| Crystal | Symmetry | Case | Functional | Result |
|---|---|---|---|---|
| Y4Te3 (yttrium telluride) | #220 | - | r2SCAN+rVV10 | E_above_hull 83 meV atom⁻¹; E_coh per atom 4.84 eV per atom; N(EF) 0.26 per eV per atom; band-structure Sommerfeld coefficient γ_band 4.27 mJ/(mol K²); theoretical density 6.53 g/cm3; formation energy per atom including spin-orbit coupling -1.274 eV per atom |
| Hf2CrIn intermetallic | #123 | (110) slab, 4.6 Å film | PBEsol+DMFT | electronic specific heat coefficient 10.780 mJ/(mol K²) |